First-principles data

formula & space group & case & functional & result \\
\hline
VMnNi$_6$ & P4/mmm & - & r2SCAN+rVV10 & largest atomic moment 3.68 μB; size of the spin polarisation at Fermi level 50 %; lead of parallel spins over the best other order 9 meV per magnetic atom \\
ThMnCoSi$_2$ & I4/mmm & - & r2SCAN & volume 17 Å³ per atom \\
HgSiCSe & R3m & sheet, 1 layer & PBE+D3(BJ) & density of states within about 0.2 eV of the Fermi level 0.420 states/eV per atom \\
As$_4$S$_7$ & P$\bar{1}$ & - & a learned potential, which relaxed it where DFT didn't & volume, as a learned potential alone relaxes it 24.06 Å³ per atom; formation energy, as a learned potential alone relaxes it -0.081 eV per atom; energy above rivals, as a learned potential alone relaxes it 86 meV per atom \\